chalcopyrite AgGaSe₂ was studied in revPBE, where its unit cell volume equals 424.6 Å³ and its number of formula units Z equals 4.

Within r2SCAN, Sr₄N₂S (space group No. 62) is found to have a volume of the conventional unit cell of 636.2 Å³ and a number of formula units Z of 4.

Li₂BaBi₂ (space group No. 129) was studied in r2SCAN, where its unit-cell volume (Z = 2) equals 283.9 Å³.

Within r2SCAN, NbFeIrGa (space group No. 216) is found to have a unit cell volume of 231.4 Å³ and a number of formula units Z of 4.

Within r²SCAN+rVV10, TlAlSBr₂ (space group No. 71) is found to have a cell volume V (20 atoms) of 594.6 Å³.

Within PET-MAD-S 1.6+D3(BJ) (machine-learned potential), Zn₂SnGeS₆ (space group No. 146) is found to have a conventional cell volume (hexagonal axes) of 595.9 Å³ and a number of formula units Z of 3.

Within PBEsol, Mg₂Pb (space group No. 225) is found to have a unit cell volume of 323.9 Å³ and a number of atoms in the cell of 12.

Within r²SCAN+D3(BJ), ZnTe is found to have a conventional cell volume of 222.5 Å³, a number of atoms in the cell of 8 and a volume per atom of 27.81 Å³.